{"compound": "monoclinic Mn2Pt4Zn3", "space_group": "C2/m", "method": "r²SCAN", "average net Bader charge per Mn atom [e]": 0.99, "average net Bader charge per Pt atom [e]": -0.86, "average net Bader charge per Zn atom [e]": 0.49}